When SrIn2Sn2 (I4/mmm) is calculated with r2SCAN meta-GGA, the principal component of the electric field gradient at the strontium site is -1.50 ×10²¹ V/m², the asymmetry parameter η of the Sr EFG tensor is 0.00, the absolute value of eQV_zz/h at the strontium nucleus is 11.1 MHz, the highest-frequency Sr NQR line is 1.85 MHz, the principal component of the electric field gradient at the indium site is -7.89 ×10²¹ V/m² and the asymmetry parameter η of the In EFG tensor is 0.00. When Hf3Co6P5 (Pmmn) is calculated with r2SCAN meta-GGA, the mean net atomic charge of Hf from Bader analysis is 1.79 e, the mean net atomic charge of Co from Bader analysis is -0.12 e and the mean net atomic charge of P from Bader analysis is -0.93 e. We ran r2SCAN meta-GGA on Zn2IrMgBa (P4/mmm) and found that its 5d-projected local density of states at the Fermi level per eV per barium atom is 0.99, its 5d-projected local density of states at the Fermi level per eV per iridium atom is 0.25 and its 3d-projected local density of states at the Fermi level per eV per zinc atom is 0.012. We ran DFT (PBEsol) on CdMgBa4 (P4/mmm) (remark: without LO-TO splitting) and found that its highest optical phonon frequency at Γ is 161 1/cm. We ran r²SCAN+rVV10 and r²SCAN on rhombohedral perovskite CsGeI3 and found that its electron–LO-phonon coupling constant α_e is 1.45, its electron polaron stabilization energy is 25 meV, its polaron mass for electrons is 0.36 m₀, its hole Fröhlich parameter α_h is 0.879, its binding energy of the hole polaron is 15 meV and its h⁺ polaron eff. mass is 0.13 m₀. When Sn3CuLa (Cmmm) is calculated with r2SCAN meta-GGA, the N(E_F) with SOC is 0.34 per eV per atom. We ran r²SCAN+rVV10 on BaSnSiS4 (P21/m) and found that its energy above the hull (EAH) is 21 meV/atom, its E_coh is 4.52 eV/atom, its ρ is 3.92 g/cm³ and its formation energy with SOC is -1.256 eV/atom. When MgSi in contact with HfO2 is calculated with r²SCAN with HSE06 band edges (remark: a learned potential made the glass; doubtful), the p-SBH is 4.43 eV. When amorphous Sb42Te58 is calculated with r²SCAN+rVV10 (remark: a learned potential made the glass), the mass density is 5.85 g/cm³. When PtRhMnTi (F-43m) is calculated with r2SCAN meta-GGA, the mean atomic volume is 14.9 Å³/atom. When Ga2Sc3LiH4 (P4/mmm) is calculated with r2SCAN meta-GGA, the formation energy per atom is -0.65 eV/atom. When CuCo3Nb2(010) surface (Ama2) (12.3 Å thick film) is calculated with DFT (PBEsol), the surface formation energy is 2.69 J m⁻². We ran r²SCAN+rVV10 on ScSiTe3 (P-31m) (T/K = 300) and found that its 100 × F_cubic/F_harmonic at classical thermal displacements is 18, its percentage contribution of four-phonon processes to the scattering of heat-carrying phonons is 7 and its percentage of κ_lat carried by phonon coherences is 2. When a neutral gallium-site vacancy (VGa) in GaMgBr3 (Pnma) is calculated with r2SCAN meta-GGA, the vacancy-induced Δμ_tot is 1 μB. We ran r²SCAN+U shifted to the HSE06 gap on Fe2Ti3VP6O24 (P1) and found that its refractive index at 589 nm for light polarized at 34° to b is 1.71, its n(589 nm) at 55° from the a axis is 1.82 and its refractive index at 589 nm for light polarized at 56° to b is 1.84. We ran r2SCAN meta-GGA on Cu4Ni3Hf2 (C2/m) and found that its 5d-projected local density of states at the Fermi level per eV per hafnium atom is 0.51, its 3d-projected local density of states at the Fermi level per eV per nickel atom is 0.35 and its 3d-projected local density of states at the Fermi level per eV per copper atom is 0.084. We ran r2SCAN meta-GGA on Na2MgPO4F (Pbcn) and found that its electron mass parallel to the a-axis is 0.49 m₀, its m_e* along b is 0.52 m₀ and its conduction-band effective mass along c is 0.55 m₀. We ran r2SCAN meta-GGA on Cr2ZnO7 (P2_1) and found that its energy above the hull (EAH) is 49 meV/atom, its E_coh is 4.52 eV/atom and its ρ is 2.92 g/cm³. We ran r2SCAN meta-GGA on Y3MnS6 (Cmc21) and found that its Pugh's ductility index (B/G) is 2.88, its speed of sound (longitudinal) is 5.16 km/s, its S-wave velocity V_S is 2.51 km/s, its average sound velocity is 2.82 km/s, its θ_D is 296 K and its κ_L,min is 0.70 W/m-K. When Fe5B6 (Cmmm) is calculated with r2SCAN meta-GGA, the stiffness coefficient c44 is 168 GPa, the stiffness coefficient c55 is 183 GPa and the stiffness coefficient c66 is 170 GPa. When Cu5Pb (C2/m) is calculated with r2SCAN meta-GGA, the density of states within about 0.2 eV of the Fermi energy is 0.289 states/eV per atom. We ran rVV10 on VTaHf2S4Se4 (C2/m) and found that its density of states within about 0.4 eV of the Fermi energy is 0.404 states/eV per atom, its spin polarization around the Fermi energy is 57.57 %, its G_VRH is 24.22 GPa, its Young's modulus E in the Hill approximation is 59.71 GPa, its highest phonon frequency at q = 0 for the cell used in the calculation is 320.1 1/cm and its largest single-site spin moment (m_max) is 1.588 μB. We ran r²SCAN+rVV10 shifted to the HSE06 gap on PrFrSe4 (P4/nbm) and found that its ordinary refractive index at 589 nm is 2.97 and its index of refraction along c at a wavelength of 589 nm is 2.42. When Ca3Pd2Zn9 (Immm) is calculated with r2SCAN meta-GGA, the Drude plasma frequency is 4.60 eV, the square root of the mean-square Fermi velocity is 5.86 ×10⁵ m/s, the figure of merit ρ_0λ is 14.9 ×10⁻¹⁶ Ω m², the smallest principal plasma frequency is 3.77 eV, the largest principal value of ω_p is 5.37 eV and the resistivity–mean free path product along the best axis is 11.2 ×10⁻¹⁶ Ω m².